DFT results

We ran r²SCAN+rVV10 on the RbBr (110) [Fm-3m]/InAs (110) [F-43m] interface and found that its work per unit area to separate the interface into two free surfaces is 0.25 J m⁻², its d_min (film–substrate) is 2.77 Å and its interfacial dipole shift is -0.95 eV.